Simulation summary

Compound	Space group	Case	Functional	Result
rhombohedral PbZrO3	R-3, rhombohedral	temperature: 600 K	r2SCAN+rVV10	frequency below which heat is carried (50%) 38 cm-1; frequency below which heat is carried (90%) 186 cm-1
monoclinic AgPtO2	P2/m, monoclinic	temperature: 300 K	r²SCAN	frequency below which heat is carried (50%) 148 cm-1; frequency below which heat is carried (90%) 259 cm-1
cubic ZnCoCr4O8	F-43m, cubic	temperature: 300 K	r2SCAN+U	frequency below which heat is carried (50%) 81 cm-1; frequency below which heat is carried (90%) 234 cm-1
triclinic AgPtF6	P-1, triclinic	temperature: 300 K	r²SCAN	frequency below which heat is carried (50%) 38 cm-1; frequency below which heat is carried (90%) 94 cm-1
orthorhombic MgSn2O3	Pnma, orthorhombic	temperature: 300 K	r²SCAN	frequency below which heat is carried (50%) 50 cm-1; frequency below which heat is carried (90%) 122 cm-1
tetragonal TbBi2O4Cl	P4/mmm, tetragonal	temperature: 600 K	r²SCAN	frequency below which heat is carried (50%) 59 cm-1; frequency below which heat is carried (90%) 325 cm-1
orthorhombic Sr5As2OSe	Cmc2_1, orthorhombic	temperature: 600 K	r2SCAN+rVV10	frequency below which heat is carried (50%) 41 cm-1; frequency below which heat is carried (90%) 147 cm-1
triclinic ScSeS	P-1, triclinic	temperature: 600 K	r²SCAN	frequency below which heat is carried (50%) 59 cm-1; frequency below which heat is carried (90%) 209 cm-1
ω-WB2	-	temperature: 600 K	r²SCAN	frequency below which heat is carried (50%) 111 cm-1; frequency below which heat is carried (90%) 187 cm-1
tetragonal Zr9S2	I4_1/amd, tetragonal	temperature: 600 K	r²SCAN	frequency below which heat is carried (50%) 47 cm-1; frequency below which heat is carried (90%) 115 cm-1
tetragonal CaLa2Se4	I-42d, tetragonal	temperature: 300 K	r2SCAN+rVV10	frequency below which heat is carried (50%) 46 cm-1; frequency below which heat is carried (90%) 134 cm-1
rhombohedral Mg3Si9B36C	R3m, rhombohedral	temperature: 300 K	r²SCAN	frequency below which heat is carried (90%) 420 cm-1
monoclinic SbAs2P	Pm, monoclinic	temperature: 300 K	r2SCAN+rVV10	frequency below which heat is carried (50%) 61 cm-1; frequency below which heat is carried (90%) 96 cm-1